Within r²SCAN+rVV10, TeS7 (P21, monoclinic) is found to have a cell volume (Z = 2) of 447.4 Å³.
YRhPdIn (F-43m, cubic) was studied in DFT (PBEsol), where its cell volume (Z = 4) equals 290.7 Å³.
Cu6InGe (P-6m2, hexagonal) was studied in r²SCAN+rVV10, where its cell volume equals 103.7 Å³, its number of formula units Z equals 1 and its volume per atom equals 12.96 Å³.
Within DFT (r2SCAN), CaTiIr2Ge (I-4m2, tetragonal) is found to have a cell volume (Z = 2) of 184.8 Å³ and a volume per atom of 18.48 Å³.
Within DFT (PBEsol), TiAuIn2 (P4/mmm, tetragonal) is found to have a cell volume of 74.61 Å³ and a number of formula units Z of 1.
Ag2AlGaSe2Te2 (C2, monoclinic) was studied in hybrid DFT (HSE06), where its cell volume (16 atoms) equals 445.7 Å³.
HgZn2S2Te (P3m1, trigonal) was studied in PET-MAD-S 1.6 (machine-learned potential), where its cell volume equals 293.8 Å³ and its number of atoms in the cell equals 12.
ordered Ba0.5Sr0.5Al4 (C2/m, monoclinic) was studied in DFT (PBE), where its cell volume equals 462.5 Å³ and its number of atoms in the cell equals 20.
Within PBE+U, EuIr4P4 (P42/nmc) is found to have a cell volume (Z = 2) of 290.9 Å³ and a volume per atom of 16.16 Å³.
Within DFT (r2SCAN), ZrV5Ga2N2 (Amm2, orthorhombic) is found to have a cell volume (Z = 2) of 251.5 Å³.
MoPt3Zn2 (P4/mmm) was studied in DFT (r2SCAN), where its cell volume equals 87.07 Å³ and its number of atoms in the cell equals 6.
Within r²SCAN+rVV10, NiGeTe (Pca21) is found to have a cell volume of 220.3 Å³ and a number of atoms in the cell of 12.
Hf2Zr2SO5 (P1, triclinic) was studied in DFT (PBEsol), where its cell volume (10 atoms) equals 136.8 Å³ and its volume per atom equals 13.68 Å³.
Ru3V2O10 (P42/mnm, tetragonal) was studied in r²SCAN+rVV10, where its cell volume equals 302.1 Å³ and its number of formula units Z equals 2.
K2PdC2 (P-3m1) was studied in DFT (PBE), where its cell volume equals 122.0 Å³ and its number of formula units Z equals 1.
Within DFT (r2SCAN), quaternary Heusler VFeCoAl (F-43m) is found to have a cell volume of 188.3 Å³ and a number of formula units Z of 4.